Task: estimate the r2SCAN+U result for Sr2CaCu3O6 (P4/mmm).
Answer: energy above hull 90 meV/atom, states at Fermi level 0.25 per eV per atom, unenhanced Sommerfeld coefficient 7.0 mJ/(mol K²) and density 5.07 g/cm³